First-principles data

triclinic Al11Mn4
functional: DFT (r2SCAN)
lattice vibrational entropy at 50 K: 12 J/(mol K)
lattice vibrational entropy at 100 K: 70 J/(mol K)
lattice vibrational entropy at 200 K: 220 J/(mol K)
lattice vibrational entropy at 298 K: 342 J/(mol K)
lattice vibrational entropy at 600 K: 584 J/(mol K)
lattice vibrational entropy at 1000 K: 771 J/(mol K)

YLa3O in Pm-3m
functional: r2SCAN+rVV10
E_hull: 56 meV/atom
atomisation energy per atom: 5.23 eV/atom
electronic DOS g(E_F): 0.72 per eV per atom
bare linear specific-heat coefficient γ_b: 8.50 mJ/(mol K²)
ρ: 6.29 g/cc

TiCr3GaSe8 in R3m
functional: DFT (r2SCAN)
isochoric molar heat capacity at 50 K: 83 J/(mol K)
isochoric molar heat capacity at 100 K: 195 J/(mol K)
isochoric molar heat capacity at 200 K: 280 J/(mol K)
isochoric molar heat capacity at 298 K: 303 J/(mol K)
isochoric molar heat capacity at 600 K: 318 J/(mol K)
isochoric molar heat capacity at 1000 K: 322 J/(mol K)

CrCe2K2Se6 in C2/m
functional: r2SCAN+rVV10
E_hull: 88 meV/atom
atomisation energy per atom: 4.36 eV/atom
electronic DOS g(E_F): 0.96 per eV per atom
bare linear specific-heat coefficient γ_b: 24.9 mJ/(mol K²)
ρ: 4.44 g/cc

AgPd2Mg3Y2Gd in Amm2
functional: DFT (r2SCAN)
E_hull: 3 meV/atom
atomisation energy per atom: 3.70 eV/atom
electronic DOS g(E_F): 0.74 per eV per atom
bare linear specific-heat coefficient γ_b: 15.75 mJ/(mol K²)
ρ: 6.03 g/cc

TiHfSe2Te2 in Pm
functional: PBEsol+DMFT
electronic heat capacity coefficient: 4.308 mJ/(mol K²)

La5Mo2O12 in P1
functional: r2SCAN+U
isochoric molar heat capacity at 50 K: 66 J/(mol K)
isochoric molar heat capacity at 100 K: 175 J/(mol K)
isochoric molar heat capacity at 200 K: 321 J/(mol K)
isochoric molar heat capacity at 298 K: 388 J/(mol K)
isochoric molar heat capacity at 600 K: 448 J/(mol K)
isochoric molar heat capacity at 1000 K: 464 J/(mol K)

Ru2Fe2Ti2ZrHf in P-4m2
functional: PBEsol+DMFT
electronic heat capacity coefficient: 4.408 mJ/(mol K²)

Co3N in P6322, -1.5% (11-20) biaxial strain
functional: PBEsol+DMFT
electronic heat capacity coefficient: 39.656 mJ/(mol K²)

SnAgPdCa in F-43m
functional: DFT (r2SCAN)
E_hull: 128 meV/atom
atomisation energy per atom: 3.58 eV/atom
electronic DOS g(E_F): 0.38 per eV per atom
bare linear specific-heat coefficient γ_b: 3.60 mJ/(mol K²)
ρ: 7.68 g/cc
formation energy per atom including spin-orbit coupling: -0.500 eV/atom

CrTlSeO6 in P312
functional: DFT (r2SCAN)
E_hull: 83 meV/atom
atomisation energy per atom: 3.97 eV/atom
electronic DOS g(E_F): 0.03 per eV per atom
bare linear specific-heat coefficient γ_b: 0.72 mJ/(mol K²)
ρ: 7.04 g/cc
formation energy per atom including spin-orbit coupling: -1.164 eV/atom

Y4Ru2Ag in R-3m
functional: PBEsol+DMFT
electronic heat capacity coefficient: 9.240 mJ/(mol K²)

NbMgSc2C in P4/mmm
functional: DFT (r2SCAN)
E_hull: 93 meV/atom
atomisation energy per atom: 5.05 eV/atom
electronic DOS g(E_F): 0.50 per eV per atom
bare linear specific-heat coefficient γ_b: 5.85 mJ/(mol K²)
ρ: 4.01 g/cc

PtPdS2 in I4122
functional: PET-OMAD-S (machine-learned potential)
linear CTE α_avg (300 K): 8.951 ppm/K
thermodynamic Grüneisen parameter γ_th at 300 K: 1.437
heat capacity at constant pressure (300 K): 88.64 J/(mol K)
entropy at 298.15 K: 117.44 J/(mol K)

rutile VO2 in P42/mnm, under +3% shear between [001] and [100]
functional: PBEsol+DMFT
electronic heat capacity coefficient: 21.135 mJ/(mol K²)

TaNbMo3 in C2/m
functional: DFT (r2SCAN)
E_hull: 59 meV/atom
atomisation energy per atom: 6.36 eV/atom
electronic DOS g(E_F): 0.50 per eV per atom
bare linear specific-heat coefficient γ_b: 5.85 mJ/(mol K²)
ρ: 11.35 g/cc
formation energy per atom including spin-orbit coupling: -0.108 eV/atom

NiLaGeSi2 in I4mm
functional: DFT (r2SCAN)
E_hull: 41 meV/atom
atomisation energy per atom: 5.00 eV/atom
electronic DOS g(E_F): 0.21 per eV per atom
bare linear specific-heat coefficient γ_b: 2.45 mJ/(mol K²)
ρ: 6.16 g/cc

PdCu2NaCl6 in R-3
functional: DFT (r2SCAN)
E_hull: 63 meV/atom
atomisation energy per atom: 2.99 eV/atom
electronic DOS g(E_F): 0.42 per eV per atom
bare linear specific-heat coefficient γ_b: 9.9 mJ/(mol K²)
ρ: 3.50 g/cc

Ga3IrV12 in Pmmm
functional: DFT (r2SCAN)
E_hull: 25 meV/atom
atomisation energy per atom: 4.81 eV/atom
electronic DOS g(E_F): 1.06 per eV per atom
bare linear specific-heat coefficient γ_b: 40.0 mJ/(mol K²)
ρ: 7.80 g/cc
formation energy per atom including spin-orbit coupling: -0.327 eV/atom

Pb2FeIrO8 in Cmmm
functional: DFT (r2SCAN)
E_hull: 96 meV/atom
atomisation energy per atom: 4.36 eV/atom
electronic DOS g(E_F): 0.06 per eV per atom
bare linear specific-heat coefficient γ_b: 1.7 mJ/(mol K²)
ρ: 8.85 g/cc
formation energy per atom including spin-orbit coupling: -0.984 eV/atom

Ni5SrSb3 in Cmcm
functional: DFT (r2SCAN)
E_hull: 7 meV/atom
atomisation energy per atom: 4.00 eV/atom
electronic DOS g(E_F): 0.51 per eV per atom
bare linear specific-heat coefficient γ_b: 10.89 mJ/(mol K²)
ρ: 7.75 g/cc
formation energy per atom including spin-orbit coupling: -0.365 eV/atom

Pt2PdLa2 in Immm
functional: DFT (r2SCAN)
E_hull: 35 meV/atom
atomisation energy per atom: 5.76 eV/atom
electronic DOS g(E_F): 0.55 per eV per atom
bare linear specific-heat coefficient γ_b: 6.50 mJ/(mol K²)
ρ: 11.13 g/cc
formation energy per atom including spin-orbit coupling: -1.064 eV/atom

MgCa2TeO6 in P21/c
functional: r2SCAN, quasi-harmonic to first order, at constant pressure, with the electrons' part, if any
heat capacity at constant pressure at 300 K (r2SCAN): 193 J/(mol K)

Sn2VS2Se4 in C2/m, in the unit cell of TaSn2S2Se4
functional: PBEsol+DMFT
electronic heat capacity coefficient: 36.180 mJ/(mol K²)

Ta3Cu2S6 in Cmc21
functional: DFT (r2SCAN)
E_hull: 0.0 meV/atom
atomisation energy per atom: 5.54 eV/atom
electronic DOS g(E_F): 0.26 per eV per atom
bare linear specific-heat coefficient γ_b: 6.7 mJ/(mol K²)
ρ: 7.51 g/cc
formation energy per atom including spin-orbit coupling: -1.040 eV/atom

AlZnTi in P-6m2
functional: PBEsol+DMFT
electronic heat capacity coefficient: 3.744 mJ/(mol K²)

Bi2Sc4AsP in P2/m
functional: DFT (r2SCAN)
E_hull: 41 meV/atom
atomisation energy per atom: 4.57 eV/atom
electronic DOS g(E_F): 0.22 per eV per atom
bare linear specific-heat coefficient γ_b: 4.08 mJ/(mol K²)
ρ: 6.33 g/cc
formation energy per atom including spin-orbit coupling: -1.201 eV/atom

FeMn3Sr6O14 in Amm2
functional: r2SCAN+U
E_hull: 14 meV/atom
electronic DOS g(E_F): 0.05 per eV per atom
bare linear specific-heat coefficient γ_b: 2.9 mJ/(mol K²)
ρ: 5.50 g/cc

RhSnSbO6 in P42nm
functional: DFT (r2SCAN)
lattice vibrational entropy at 50 K: 5.4 J/(mol K)
lattice vibrational entropy at 100 K: 29.7 J/(mol K)
lattice vibrational entropy at 200 K: 91.8 J/(mol K)
lattice vibrational entropy at 298 K: 149.4 J/(mol K)
lattice vibrational entropy at 600 K: 279.0 J/(mol K)
lattice vibrational entropy at 1000 K: 387.0 J/(mol K)

In3La10Te3 in P-62m
functional: DFT (r2SCAN)
E_hull: 58 meV/atom
atomisation energy per atom: 4.25 eV/atom
electronic DOS g(E_F): 0.82 per eV per atom
bare linear specific-heat coefficient γ_b: 31.0 mJ/(mol K²)
ρ: 6.50 g/cc
formation energy per atom including spin-orbit coupling: -0.918 eV/atom

NbS2Cl2 in C2/m
functional: r2SCAN+rVV10
isochoric molar heat capacity at 50 K: 21.5 J/(mol K)
isochoric molar heat capacity at 100 K: 57.0 J/(mol K)
isochoric molar heat capacity at 200 K: 95.5 J/(mol K)
isochoric molar heat capacity at 298 K: 109.0 J/(mol K)
isochoric molar heat capacity at 600 K: 120.5 J/(mol K)
isochoric molar heat capacity at 1000 K: 123.0 J/(mol K)

AuRh3Y2 in R-3m
functional: DFT (r2SCAN)
E_hull: 84 meV/atom
atomisation energy per atom: 5.39 eV/atom
electronic DOS g(E_F): 0.76 per eV per atom
bare linear specific-heat coefficient γ_b: 10.74 mJ/(mol K²)
ρ: 10.36 g/cc
formation energy per atom including spin-orbit coupling: -0.744 eV/atom